| crystal | symmetry | method | remark | result |
|---|---|---|---|---|
| pilsenite (Bi4Te3) | - | r2SCAN | - | cell volume V (hexagonal axes) 750.3 Å³; number of atoms in the cell 21; volume per atom 35.73 Å³ |
| Ga3AlN2As2 | P3m1, #156 | PBE+D3(BJ) | - | cell volume V 132.7 Å³; number of formula units Z 1 |
| 3R-silver gallium oxide | - | MS-PBEl | - | cell volume V (hexagonal axes) 147.4 Å³; number of formula units Z 3 |
| Ca2Ag | P-62m | r2SCAN | - | cell volume V (Z = 3) 276.2 Å³ |
| Fe2PtCu8 | C2/m, #12 | PBEsol | - | cell volume V (22 atoms) 258.7 Å³ |
| HfTaNb2C4 | I-4m2 | r2SCAN | - | cell volume V (16 atoms) 183.7 Å³ |
| RbIF | I4/mmm, #139 | r2SCAN | - | cell volume V 365.9 Å³; number of atoms in the cell 12; volume per atom 30.49 Å³ |
| AgCdInSe3 | Cc, #9 | SevenNet-l3i5+D3(BJ) (machine-learned potential) | - | cell volume V (24 atoms) 675.1 Å³; volume per atom 28.13 Å³ |
| HfIr2Sn2Sb | P-4m2, #115 | r2SCAN | - | cell volume V 381.6 Å³; number of atoms in the cell 18 |
| RbMnSn2Br8 | P-1 | r2SCAN+U+rVV10 | - | cell volume V (Z = 1) 391.6 Å³ |
| L12-ordered Ni3Co | - | SevenNet-0 (machine-learned potential) | - | cell volume V (4 atoms) 43.50 Å³ |
| BeTe | P42/mnm | GFN1-xTB (tight binding) | - | cell volume V 180.6 Å³; number of formula units Z 4 |
| α-sodium tetraborate | - | RPBE | - | cell volume V 647.4 Å³; number of atoms in the cell 52; volume per atom 12.45 Å³ |
| LuTiO3I | C2/m | optB86b-vdW | - | cell volume V 445.7 Å³; number of atoms in the cell 24 |
| Mg2LiInS4 | I-42m, #121 | r2SCAN+D4 | - | cell volume V 360.4 Å³; number of atoms in the cell 16 |
| CdSnTe3 | R3m | PBE | - | cell volume V (hexagonal axes) 463.2 Å³; number of atoms in the cell 15 |
| CsLiNpCl6 | P-31c, #163 | r2SCAN+rVV10 | - | cell volume V (18 atoms) 599.6 Å³ |
| Ni9Ge2Si | P-3m1 | r2SCAN | - | cell volume V 129.7 Å³; number of formula units Z 1 |
| SeS | P4/mmm | PBEsol | - | cell volume V 38.26 Å³; number of atoms in the cell 2; volume per atom 19.13 Å³ |
| Sb2TeSe4 | C2/m | rev-vdW-DF2 | doubtful | cell volume V (Z = 2) 446.0 Å³ |
| Sc4BiAsTe2 | P2/m, #10 | r2SCAN | - | cell volume V (Z = 1) 197.6 Å³ |
| TiInSb | P4/nmm, #129 | PET-OMat-S (machine-learned potential) | - | cell volume V (6 atoms) 133.1 Å³ |
| B2 cobalt aluminide | Pm-3m, #221 | PBE | - | cell volume V 23.18 Å³; number of atoms in the cell 2; volume per atom 11.59 Å³ |
| PdIn2SiSe6 | P-1, #2 | r2SCAN+rVV10 | - | cell volume V 2152 Å³; number of atoms in the cell 80 |